DFT results

calcium thioaluminate (Fddd, #70) was studied in r2SCAN+U ΔSCF, scaled to measurement, where its E_abs(Ce³⁺, lowest 4f→5d) equals 3.00 eV and its Ce³⁺ 5d–4f emission energy equals 2.91 eV.